crystal; symmetry; method; energy above hull [meV/atom]; cohesive energy [eV/atom]; density [g/cm³]; formation energy with spin-orbit coupling [eV/atom]
Ta2Pt3Se8; Pbam; DFT-r2SCAN; 0.0; 4.83; 8.63; -0.720